Crystal; Space group; experimental value; Functional; Remark; Result
a-SiTe2S; -; -; r2SCAN+rVV10; a learned potential made the glass; mass density 3.90 g/cc
a-Se-Ge-Ga (40 at.% Ge and 11 at.% Ga, balance Se); -; -; r2SCAN+rVV10; a learned potential made the glass; mass density 4.84 g/cc
hexagonal U-Pt-Al compound UPt2Al3; #191; -; DFT (PBEsol); not the ground state; "ρ 11.50 g/cc; mean distance to the closest neighbouring atom 2.675 angstrom; a 5.310 angstrom; cell length c 4.193 angstrom; average of the 6 shortest interatomic distances from the Pt site 2.597 angstrom"
xenotime YPO4; -; density 4.31 g/cm³; r2SCAN meta-GGA; -; "ρ 4.25 g/cc; E_hull (compound itself excluded from the hull) -193 meV/atom; cohesive energy 6.45 eV per atom"
monoclinic silver rhodium fluoride (Ag2RhF6); #14; -; r2SCAN meta-GGA; -; ρ 5.09 g/cc
orthorhombic YMn2GeC; #63; -; r2SCAN meta-GGA; -; "ρ 6.26 g/cc; E_hull (compound itself excluded from the hull) 33 meV/atom; cohesive energy 4.87 eV per atom; DOS at E_F 0.46 per eV per atom"
hexagonal Sc-Ag-Zn compound Sc3Ag2Zn3; #189; -; r2SCAN meta-GGA; -; ρ 5.99 g/cc
rhombohedral titanium chromium nitride (Ti2CrN); #160; -; r2SCAN meta-GGA; -; "ρ 5.159 g/cc; mean distance to the closest neighbouring atom 2.264 angstrom; a 2.958 angstrom; cell length c 20.61 angstrom; average of the 12 shortest interatomic distances from the Cr site 2.888 angstrom"